Calculated properties

PtZrSSe3 [Cm] by rev-vdW-DF2 => cell volume (Z = 2) 270.1 Å³
B2 PdZr by PET-OMat-S (machine-learned potential) => cell volume (Z = 1) 37.59 Å³, volume per atom 18.80 Å³
ScCo4Si2 [P42/mnm] by r2SCAN => cell volume (Z = 2) 176.1 Å³
CsNiO2 [I4/mcm] by r2SCAN => cell volume (16 atoms) 273.3 Å³, volume per atom 17.08 Å³
TaCoNi8Al2 [P4/mmm] by PBE => cell volume 138.7 Å³, number of formula units Z 1
triclinic WCuO4 by PBEsol => cell volume (12 atoms) 133.2 Å³
Ta5B4C2 [Immm] by PBE => cell volume 237.4 Å³, number of atoms in the cell 22, volume per atom 10.79 Å³
HfSiS [P4/nmm] by PBEsol => cell volume 97.51 Å³, number of formula units Z 2, volume per atom 16.25 Å³
FeRh5Pt6 [Immm] by r2SCAN => cell volume 346.8 Å³, number of formula units Z 2
IrScSi3 [I4mm] by PBEsol => cell volume 160.8 Å³, number of formula units Z 2
InBN2 [Amm2] by rev-vdW-DF2 => cell volume (Z = 6) 287.9 Å³
skutterudite RhSb3 by PET-OMAD-S (machine-learned potential) => cell volume 792.1 Å³, number of formula units Z 8
zincblende GaSb by PBE => cell volume 239.5 Å³, number of formula units Z 4, volume per atom 29.93 Å³
Co3V5Y [R-3m] by r2SCAN => cell volume (hexagonal axes) 792.2 Å³, number of formula units Z 6, volume per atom 14.67 Å³
Hg4PbSeTe4 [Imm2] by HSE06 => cell volume (Z = 2) 727.6 Å³, volume per atom 36.38 Å³
RbCaI3 [Pnma] by r2SCAN+rVV10 => cell volume 816.2 Å³, number of atoms in the cell 20
tetragonal BaO2 by r2SCAN => cell volume 99.66 Å³, number of atoms in the cell 6
Mo2InCsO8 [P-3m1] by r2SCAN => cell volume (Z = 1) 242.9 Å³, volume per atom 20.24 Å³
VTa3N4O4 [Cm] by SevenNet-l3i5+D3(BJ) (machine-learned potential) => cell volume 318.2 Å³, number of formula units Z 2
Au2NbTi2 [I4/mmm] by optB86b-vdW => cell volume (Z = 2) 169.5 Å³, volume per atom 16.95 Å³
cubic EuF2 by LAK => cell volume 198.7 Å³, number of atoms in the cell 12
CuK2P4O12 [Cc] by r2SCAN+U => cell volume (Z = 4) 1039 Å³
double perovskite GdBa2SbO6 by PBEsol => cell volume (40 atoms) 605.5 Å³, volume per atom 15.14 Å³
ZnAg2GeSe3Te [Amm2] by r2SCAN => cell volume (Z = 4) 843.4 Å³